Simulation summary

Within DFT (PBE), SrLuCuS3 (Cmcm, No. 63) is found to have a volume of the unit cell (24 atoms) of 512.2 Å³.

Within DFT (r2SCAN), Ca2Mg3Au2Al (Cm, No. 8) is found to have a cell volume (16 atoms) of 366.2 Å³ and a volume per atom of 22.89 Å³.

Within DFT (PBEsol), FeNi2 (I4/mmm, No. 139) is found to have a unit cell volume (Z = 2) of 63.87 Å³.

Within DFT (r2SCAN), CoNi8 (I4/mmm, No. 139) is found to have a unit cell volume of 189.6 Å³, a number of formula units Z of 2 and a volume per atom of 10.54 Å³.

Within DFT (PBE), YMg3NiSi2 (P4/nmm, No. 129) is found to have a conventional cell volume (Z = 2) of 262.6 Å³ and a volume per atom of 18.76 Å³.

Within r²SCAN+rVV10, α-Sr2VO4 is found to have a conventional cell volume of 181.2 Å³ and a number of atoms in the cell of 14.

Within PET-MAD-S 1.6+D3(BJ) (machine-learned potential), CdSnO2 (P4/nmm, No. 129) is found to have a unit cell volume of 127.4 Å³ and a number of atoms in the cell of 8.

PbTi2SnO6 (R32, No. 155) was studied in SevenNet-l3i5 (machine-learned potential), where its unit-cell volume (hexagonal axes) equals 371.8 Å³ and its number of atoms in the cell equals 30.

Within DFT (r2SCAN), Ti4N5 (I4/m, No. 87) is found to have a unit cell volume of 183.1 Å³ and a number of formula units Z of 2.

Within DFT (r2SCAN), BaSrTi2O6 (Fm-3m) is found to have a unit cell volume (40 atoms) of 497.2 Å³ and a volume per atom of 12.43 Å³.

GaGeP (P3m1, No. 156) was studied in DFT (PBEsol), where its unit cell volume (6 atoms) equals 126.0 Å³.

Within DFT (r2SCAN), AlSi (F-43m, No. 216) is found to have a unit cell volume (Z = 4) of 186.9 Å³ and a volume per atom of 23.36 Å³.

MnFeNi (I4mm, No. 107) was studied in MEAM (force field) (remark: not the ground state), where its unit-cell volume (Z = 2) equals 70.64 Å³.

Nb5Mn3 (P4/mmm, No. 123) was studied in DFT (PBEsol), where its unit cell volume (Z = 1) equals 118.8 Å³ and its volume per atom equals 14.85 Å³.

Within DFT (PBEsol), GeSiO4 (P63mc) is found to have a unit cell volume of 226.9 Å³ and a number of formula units Z of 2.

FeSi-type RuSi (P213, No. 198) was studied in AM05, where its volume of the conventional unit cell equals 102.7 Å³ and its number of atoms in the cell equals 8.